{"formula": "tetragonal Bi₃O₂S₃", "sg": "I4/mmm", "xc": "r2SCAN+rVV10", "% change in a per 1% change in cell volume": 0.21, "percentage lattice strain Δc/c at 1% volume dilatation": 0.57}
{"formula": "rhombohedral titanium disulfide", "sg": "R3̄m", "xc": "r2SCAN+rVV10", "% change in a per 1% change in cell volume": 0.11, "percentage lattice strain Δc/c at 1% volume dilatation": 0.78}
{"formula": "hexagonal barium aluminate", "sg": "P6₃", "xc": "r²SCAN", "% change in a per 1% change in cell volume": 0.32, "percentage lattice strain Δc/c at 1% volume dilatation": 0.35}
{"formula": "NdMgSi2", "sg": "I41/amd", "xc": "r²SCAN", "% change in a per 1% change in cell volume": 0.37, "percentage lattice strain Δc/c at 1% volume dilatation": 0.26}
{"formula": "WMoSe4", "sg": "P-6m2", "xc": "r2SCAN+rVV10", "% change in a per 1% change in cell volume": 0.12, "percentage lattice strain Δc/c at 1% volume dilatation": 0.76}
{"formula": "Ba3CaSb2O9", "sg": "C2/c", "xc": "r²SCAN", "% change in a per 1% change in cell volume": 0.39, "Δb/b (%) per 1% ΔV/V": 0.35, "percentage lattice strain Δc/c at 1% volume dilatation": 0.26}
{"formula": "tetragonal Ge₂LaRu₂", "sg": "I4/mmm", "xc": "r²SCAN", "% change in a per 1% change in cell volume": 0.25, "percentage lattice strain Δc/c at 1% volume dilatation": 0.49}
{"formula": "tetragonal LaPt₂SiSn", "sg": "P4/nmm", "xc": "r²SCAN", "% change in a per 1% change in cell volume": 0.42, "percentage lattice strain Δc/c at 1% volume dilatation": 0.16}
{"formula": "tetragonal Cu₂O₅Ru", "sg": "P4mm", "xc": "r2SCAN+rVV10", "% change in a per 1% change in cell volume": 0.05, "percentage lattice strain Δc/c at 1% volume dilatation": 0.90}
{"formula": "tetragonal Ag₂CdO₄", "sg": "I4₁/a", "xc": "r²SCAN", "% change in a per 1% change in cell volume": 0.37, "percentage lattice strain Δc/c at 1% volume dilatation": 0.27}
{"formula": "rhombohedral AgBiIn₄S₈", "sg": "R3m", "xc": "r²SCAN", "% change in a per 1% change in cell volume": 0.34, "percentage lattice strain Δc/c at 1% volume dilatation": 0.32}
{"formula": "La2Ni3", "sg": "Cmce", "xc": "r²SCAN", "% change in a per 1% change in cell volume": 0.29, "Δb/b (%) per 1% ΔV/V": 0.38, "percentage lattice strain Δc/c at 1% volume dilatation": 0.33}
{"formula": "pseudowollastonite-type strontium germanate", "sg": "C2/c", "xc": "r²SCAN", "% change in a per 1% change in cell volume": 0.44, "Δb/b (%) per 1% ΔV/V": 0.46, "percentage lattice strain Δc/c at 1% volume dilatation": 0.14}
{"formula": "Ni3P", "sg": "I-4", "xc": "r²SCAN", "% change in a per 1% change in cell volume": 0.33, "percentage lattice strain Δc/c at 1% volume dilatation": 0.33}
{"formula": "monoclinic Ge₂SeTe", "sg": "Pm", "xc": "r2SCAN+rVV10", "% change in a per 1% change in cell volume": 0.55, "Δb/b (%) per 1% ΔV/V": 0.13, "percentage lattice strain Δc/c at 1% volume dilatation": 0.36}
{"formula": "MAX-phase chromium aluminum carbide", "xc": "r²SCAN", "% change in a per 1% change in cell volume": 0.30, "percentage lattice strain Δc/c at 1% volume dilatation": 0.31}
{"formula": "orthorhombic AsInS₃", "sg": "Cmc2₁", "xc": "r2SCAN+rVV10", "% change in a per 1% change in cell volume": 0.09, "Δb/b (%) per 1% ΔV/V": 0.70, "percentage lattice strain Δc/c at 1% volume dilatation": 0.21}
{"formula": "Cu3Ta7O19", "sg": "P63/m", "xc": "r²SCAN", "% change in a per 1% change in cell volume": 0.35, "percentage lattice strain Δc/c at 1% volume dilatation": 0.29}
{"formula": "hexagonal La₅NiPb₃", "sg": "P6₃/mcm", "xc": "r²SCAN", "% change in a per 1% change in cell volume": 0.21, "percentage lattice strain Δc/c at 1% volume dilatation": 0.57}
{"formula": "tetragonal Ag₂Y", "sg": "I4/mmm", "xc": "r²SCAN", "% change in a per 1% change in cell volume": 0.38, "percentage lattice strain Δc/c at 1% volume dilatation": 0.24}
{"formula": "rhombohedral HgO₂Zn", "sg": "R3̄m", "xc": "r²SCAN", "% change in a per 1% change in cell volume": 0.46, "percentage lattice strain Δc/c at 1% volume dilatation": 0.07}
{"formula": "tetragonal Fe₅Ni₄", "sg": "I4/mmm", "xc": "r²SCAN", "% change in a per 1% change in cell volume": 0.36, "percentage lattice strain Δc/c at 1% volume dilatation": 0.28}
{"formula": "Rb2Hg2PdBr8", "sg": "C2/m", "xc": "r2SCAN+rVV10", "% change in a per 1% change in cell volume": 0.22, "Δb/b (%) per 1% ΔV/V": 0.37, "percentage lattice strain Δc/c at 1% volume dilatation": 0.44}
{"formula": "hexagonal BeHfSi", "sg": "P6₃/mmc", "xc": "r²SCAN", "% change in a per 1% change in cell volume": 0.29, "percentage lattice strain Δc/c at 1% volume dilatation": 0.41}
{"formula": "In2Te5", "sg": "I4/m", "xc": "r2SCAN+rVV10", "% change in a per 1% change in cell volume": 0.39, "percentage lattice strain Δc/c at 1% volume dilatation": 0.22}
{"formula": "1T-niobium disulfide", "xc": "r2SCAN+rVV10", "% change in a per 1% change in cell volume": 0.14, "percentage lattice strain Δc/c at 1% volume dilatation": 0.72}
{"formula": "tetragonal Ta₈W", "sg": "I4/mmm", "xc": "r²SCAN", "% change in a per 1% change in cell volume": 0.34, "percentage lattice strain Δc/c at 1% volume dilatation": 0.33}
{"formula": "monoclinic zirconia", "sg": "P2₁/c", "xc": "r²SCAN", "% change in a per 1% change in cell volume": 0.42, "Δb/b (%) per 1% ΔV/V": 0.04, "percentage lattice strain Δc/c at 1% volume dilatation": 0.58}
{"formula": "tetragonal zinc cyanamide", "sg": "I4̄2d", "xc": "r²SCAN", "% change in a per 1% change in cell volume": 0.63, "percentage lattice strain Δc/c at 1% volume dilatation": -0.26}
{"formula": "Ti5Ga3", "sg": "P63/mcm", "xc": "r²SCAN", "% change in a per 1% change in cell volume": 0.30, "percentage lattice strain Δc/c at 1% volume dilatation": 0.39}
{"formula": "orthorhombic CsF₆GeNa", "sg": "Pbcm", "xc": "r²SCAN", "% change in a per 1% change in cell volume": 0.13, "Δb/b (%) per 1% ΔV/V": 0.53, "percentage lattice strain Δc/c at 1% volume dilatation": 0.33}
{"formula": "orthorhombic LaNiSn₂", "sg": "Cmcm", "xc": "r²SCAN", "% change in a per 1% change in cell volume": 0.45, "Δb/b (%) per 1% ΔV/V": 0.26, "percentage lattice strain Δc/c at 1% volume dilatation": 0.30}